Simulation summary

| Formula | Symmetry | Functional | Result |
|---|---|---|---|
| LuScGeSiO7 | P1 | DFT-PBEsol | unit-cell volume 136.8 Å³; number of atoms in the cell 11 |
| AlBa$_{2}$Pt | R3m | HISS | volume of the unit cell (hexagonal axes) 468.4 Å³; number of atoms in the cell 12 |
| Li5PS4Cl2 | Amm2 | rev-vdW-DF2 | cell volume (24 atoms) 444.0 Å³ |
| Ag8Si | C2/m | GFN1-xTB (tight binding) | volume of the conventional unit cell 329.7 Å³; number of atoms in the cell 18 |
| γ-CuTi | P4/nmm | vdW-DF-cx | unit cell volume 55.61 Å³; number of formula units Z 2 |
| CaMoO$_{4}$ | P2/c | AM05 | unit cell volume 153.3 Å³; number of atoms in the cell 12 |
| Rb$_{2}$Se$_{5}$Si$_{2}$ | C2/c | DFT-r2SCAN | volume of the unit cell (72 atoms) 2360 Å³ |
| CaHgSe2 | R-3m | DFT-PBEsol | unit-cell volume (hexagonal axes) 293.3 Å³; number of atoms in the cell 12 |